TiSnO4 (space group Cm), Ti vacancy, site 2a at 0 0 0
functional: HSE
transition level above valence band (+1/-1): 1.21 eV
transition level below conduction band (+1/-1): 2.46 eV

SrIrTeO₆(0001) surface (space group P312), terminated by half a plane of Sr, with 3 O beneath, from the bulk band edges
functional: HSE
surface ionization energy: 3.83 eV

InTiMoO₆ (space group P4₂nm)
functional: r2SCAN+U
volume: 11.5 Å³ per atom

Y₂MgAg₂ (space group P4/mbm)
functional: r²SCAN
colour CIELAB (L*): 79
colour CIELAB (a*): 2
colour CIELAB (b*): 1
colour CIELAB (C*): 2